{"compound": "Fe3Ni", "space_group": "P4/mmm", "method": "r2SCAN", "unscreened intraband plasma energy [eV]": 6.64, "lowest unscreened intraband plasma energy over electric-field directions [eV]": 6.51, "lowest plasmon energy [eV]": 15.52, "−Re(ε)/Im(ε) at a wavelength of 633 nm": 0.17, "solar energy absorption of an opaque layer [%]": 35, "visible transmittance T_vis at a film thickness of 10 nm [%]": 24}